Simulation summary

Task: estimate the DFT-r2SCAN result for orthorhombic Mg5MnAu6 (space group Immm, No. 71).
Answer: unit cell volume 415.9 Å³ and number of formula units Z 2

Q: What does DFT-PBEsol give for Mg3ZnNi2In3 (space group P-62m)?
A: The unit cell volume is 154.6 Å³ and the number of atoms in the cell is 9.

Task: estimate the DFT-r2SCAN result for rhombohedral BaPbTa15O32 (space group R3, No. 146).
Answer: cell volume V (hexagonal axes, Z = 3) 1874 Å³ and volume per atom 12.75 Å³

Task: estimate the PBEsol+D3 result for trigonal Ca2OCl2 (space group P-3m1, No. 164).
Answer: unit cell volume 99.33 Å³, number of atoms in the cell 5 and volume per atom 19.87 Å³

Q: What does LAK give for K2Mg(CO3)2 (space group R-3m)?
A: The unit cell volume (hexagonal axes, 33 atoms) is 392.4 Å³.

Task: estimate the DFT-r2SCAN result for rhombohedral Sc2InTe (space group R-3m, No. 166).
Answer: conventional cell volume (hexagonal axes) 303.0 Å³, number of formula units Z 3 and volume per atom 25.25 Å³

Q: What does DFT-HSE06 give for SbGaO2Se (space group P4mm)?
A: The unit cell volume (Z = 1) is 81.88 Å³.

Task: estimate the MACE-MPA-0 (machine-learned potential) result for LiSbO3 (space group R-3).
Answer: volume of the unit cell (hexagonal axes, 30 atoms) 352.7 Å³